At the GGA-PBE level, calcium diazide (space group Fddd, no. 70) shows a total magnetic moment of 0.00 μB per formula unit.

According to r²SCAN, Co3Si (space group Pm-3m) has a total magnetic moment of 4.51 μB/formula unit.

At the r²SCAN+U+rVV10 level, Mo2CsBr6Cl (space group I41/amd, no. 141) shows a total magnetic moment of 0.00 μB/formula unit.

According to r²SCAN+rVV10, Sn4Se3S (space group R-3m, no. 166) has a magnetic moment of 0.00 μB/formula unit.

According to r²SCAN, Co3Ir5 (space group P4/mmm, no. 123) (remark: another spin order may be lower) has a total spin moment of 6.45 μB/formula unit.

According to HISS, Co5Cu (space group Cmmm, no. 65) (remark: another spin order may be lower) has a total magnetic moment of 9.85 μB/formula unit.

At the r²SCAN level, NiCo5Se8 (space group F-43m) shows a total spin moment of 1.05 μB per formula unit.

According to r²SCAN, SnFe2MnN (space group P4/mmm, no. 123) has a magnetic moment of 1.72 μB/formula unit.

According to r²SCAN+U, Gd2Ni2O5 (space group Pnma) has a magnetic moment per formula unit of 0.00 μB.

At the HSE level, InRhK2H6 (space group R3m, no. 160) shows a total magnetic moment of 0.00 μB per formula unit.

At the r²SCAN+rVV10 level, LuPb2SbO6 (space group R3, no. 146) shows a net moment of 0.00 μB/formula unit.

At the HSE level, corundum-type dicobalt trioxide shows a magnetic moment per formula unit of 0.00 μB.

According to r²SCAN, HgTi2N (space group Cmcm, no. 63) has a net moment of 0.00 μB/formula unit.

According to r²SCAN, scandium monocarbide (space group C2/c, no. 15) has a total magnetic moment of 0.00 μB per formula unit.

At the r²SCAN+rVV10 level, Zr3TeCl7 (space group P3m1, no. 156) shows a total magnetic moment of 0.00 μB per formula unit.

According to GGA-PBEsol, triiron tetraselenide (space group C2/m, no. 12) (remark: other calculations of this phase find no net moment) has a magnetic moment of 2.95 μB per formula unit.